Within r2SCAN+rVV10, orthorhombic BaCaTi2O6 (barium calcium titanium oxide) in No. 38 is found to have a unit-cell volume of 243.8 Å³, a number of atoms in the cell of 20 and a volume per atom of 12.19 Å³.

Fe3Co3C in Pbcm was studied in DFT (r2SCAN), where its conventional cell volume equals 283.6 Å³ and its number of formula units Z equals 4.

triclinic C10H8N2O2Se in No. 2 was studied in HSE06+D3(BJ), where its unit cell volume (46 atoms) equals 482.6 Å³ and its volume per atom equals 10.49 Å³.

SrCu3Mn4O12 in Im-3 was studied in r2SCAN+U, where its volume of the conventional unit cell (Z = 2) equals 381.2 Å³.

Within r2SCAN+D3(BJ), KHI2 in R-3m is found to have a cell volume (hexagonal axes, 12 atoms) of 531.5 Å³.

Within GFN1-xTB (tight binding), trigonal CSi5 in No. 156 is found to have a unit cell volume (6 atoms) of 109.8 Å³.

YTlGeCl6 in P312 was studied in r2SCAN+SOC, where its unit cell volume (9 atoms) equals 285.0 Å³.

Within r2SCAN+rVV10, tetragonal NaIn2Bi intermetallic in No. 139 is found to have a cell volume of 213.5 Å³ and a number of formula units Z of 2.